Calculated properties

r2SCAN+rVV10 run on NaLiHfTe3 [P21/m] finished: average partial charge on sodium by Bader partitioning = 0.87 e, average partial charge on lithium by Bader partitioning = 0.86 e, average partial charge on hafnium by Bader partitioning = 1.86 e, average partial charge on tellurium by Bader partitioning = -1.20 e
r2SCAN+U run on monoclinic Cu₂Cr₂O₇ (copper(I) dichromate) [C2/c] finished: average partial charge on copper by Bader partitioning = 1.25 e, average partial charge on chromium by Bader partitioning = 2.14 e, average partial charge on oxygen by Bader partitioning = -0.97 e
r²SCAN run on tetragonal RaPb₂BrF₅ [P4/nmm] finished: average partial charge on radium by Bader partitioning = 1.77 e, average partial charge on lead by Bader partitioning = 1.51 e, average partial charge on bromine by Bader partitioning = -0.73 e, average partial charge on fluorine by Bader partitioning = -0.81 e
r2SCAN+rVV10 run on triclinic C₂H₈Br₃CuNO [P-1] finished: average partial charge on nitrogen by Bader partitioning = -1.14 e, average partial charge on hydrogen by Bader partitioning = 0.29 e, average partial charge on copper by Bader partitioning = 0.84 e, average partial charge on carbon by Bader partitioning = 0.39 e, average partial charge on oxygen by Bader partitioning = -1.18 e, average partial charge on bromine by Bader partitioning = -0.53 e
r²SCAN run on triclinic Ba₃Nb₂O₂(PO₄)₄ [P-1] finished: average partial charge on barium by Bader partitioning = 1.71 e, average partial charge on niobium by Bader partitioning = 2.90 e, average partial charge on phosphorus by Bader partitioning = 3.88 e, average partial charge on oxygen by Bader partitioning = -1.47 e
r²SCAN run on monoclinic Ba₂Ca₃Sn₄ [P2₁/c] finished: average partial charge on barium by Bader partitioning = 1.19 e, average partial charge on calcium by Bader partitioning = 1.36 e, average partial charge on tin by Bader partitioning = -1.61 e
r²SCAN run on orthorhombic Cr₂Pd₈Si [Immm] finished: average partial charge on chromium by Bader partitioning = 0.98 e, average partial charge on palladium by Bader partitioning = -0.41 e, average partial charge on silicon by Bader partitioning = 1.28 e
r²SCAN run on tetragonal U₂Re₃Si₅ [P4/mnc] finished: average partial charge on uranium by Bader partitioning = 1.47 e, average partial charge on rhenium by Bader partitioning = -0.68 e, average partial charge on silicon by Bader partitioning = -0.18 e
r²SCAN run on Mg4SnSi [P4/mmm] finished: average partial charge on magnesium by Bader partitioning = 1.54 e, average partial charge on tin by Bader partitioning = -3.05 e, average partial charge on silicon by Bader partitioning = -3.10 e
r²SCAN run on KCrGeS3 [P21/m] finished: average partial charge on potassium by Bader partitioning = 0.83 e, average partial charge on chromium by Bader partitioning = 1.42 e, average partial charge on germanium by Bader partitioning = 0.75 e, average partial charge on sulfur by Bader partitioning = -1.00 e
r²SCAN run on orthorhombic SrYGa [Pnma] finished: average partial charge on strontium by Bader partitioning = 1.22 e, average partial charge on yttrium by Bader partitioning = 1.36 e, average partial charge on gallium by Bader partitioning = -2.58 e
r²SCAN run on orthorhombic Sr₂CeZnS₅ [Cmc2₁] finished: average partial charge on strontium by Bader partitioning = 1.56 e, average partial charge on cerium by Bader partitioning = 1.94 e, average partial charge on zinc by Bader partitioning = 0.90 e, average partial charge on sulfur by Bader partitioning = -1.19 e
r2SCAN+U run on rhombohedral K₄Ce₃VO₈ [R-3m] finished: average partial charge on potassium by Bader partitioning = 0.81 e, average partial charge on cerium by Bader partitioning = 2.13 e, average partial charge on vanadium by Bader partitioning = 1.51 e, average partial charge on oxygen by Bader partitioning = -1.39 e
r²SCAN run on rhombohedral Ho₃Pt₄ [R-3] finished: average partial charge on holmium by Bader partitioning = 1.70 e, average partial charge on platinum by Bader partitioning = -1.28 e
r²SCAN run on monoclinic KAgBiF₅ [C2/c] finished: average partial charge on potassium by Bader partitioning = 0.90 e, average partial charge on silver by Bader partitioning = 0.76 e, average partial charge on bismuth by Bader partitioning = 2.24 e, average partial charge on fluorine by Bader partitioning = -0.78 e
r2SCAN+rVV10 run on orthorhombic CsAu₂SbSe₄ [I222] finished: average partial charge on cesium by Bader partitioning = 0.82 e, average partial charge on gold by Bader partitioning = -0.02 e, average partial charge on antimony by Bader partitioning = 1.17 e, average partial charge on selenium by Bader partitioning = -0.49 e
r²SCAN run on orthorhombic LaFe₂GeN [Cmcm] finished: average partial charge on lanthanum by Bader partitioning = 1.68 e, average partial charge on iron by Bader partitioning = 0.44 e, average partial charge on germanium by Bader partitioning = -0.95 e, average partial charge on nitrogen by Bader partitioning = -1.60 e
r²SCAN run on monoclinic La₂In₃Ge₂ [C2/m] finished: average partial charge on lanthanum by Bader partitioning = 1.35 e, average partial charge on indium by Bader partitioning = -0.24 e, average partial charge on germanium by Bader partitioning = -0.99 e
r²SCAN run on monoclinic Ca₂Pt₃O₈ [C2/m] finished: average partial charge on calcium by Bader partitioning = 1.63 e, average partial charge on platinum by Bader partitioning = 1.58 e, average partial charge on oxygen by Bader partitioning = -1.00 e
r²SCAN run on trigonal Rb₃BiSb₂O₆ [P-3m1] finished: average partial charge on rubidium by Bader partitioning = 0.84 e, average partial charge on bismuth by Bader partitioning = 2.06 e, average partial charge on antimony by Bader partitioning = 1.71 e, average partial charge on oxygen by Bader partitioning = -1.33 e
r2SCAN+rVV10 run on triclinic C₆H₈GdNO₉S [P-1] finished: average partial charge on nitrogen by Bader partitioning = -1.34 e, average partial charge on hydrogen by Bader partitioning = 0.43 e, average partial charge on gadolinium by Bader partitioning = 2.33 e, average partial charge on carbon by Bader partitioning = 0.59 e, average partial charge on oxygen by Bader partitioning = -1.34 e, average partial charge on sulfur by Bader partitioning = 4.08 e
r2SCAN+rVV10 run on Ba5GaAt5 [C2/m] finished: average partial charge on barium by Bader partitioning = 1.27 e, average partial charge on gallium by Bader partitioning = -2.25 e, average partial charge on astatine by Bader partitioning = -0.82 e
r²SCAN run on monoclinic La₆Au₂S [P2₁/c] finished: average partial charge on lanthanum by Bader partitioning = 0.95 e, average partial charge on gold by Bader partitioning = -2.09 e, average partial charge on sulfur by Bader partitioning = -1.53 e
r²SCAN run on rhombohedral BaSn(BO₃)₂ [R-3] finished: average partial charge on barium by Bader partitioning = 1.69 e, average partial charge on tin by Bader partitioning = 2.69 e, average partial charge on boron by Bader partitioning = 2.42 e, average partial charge on oxygen by Bader partitioning = -1.53 e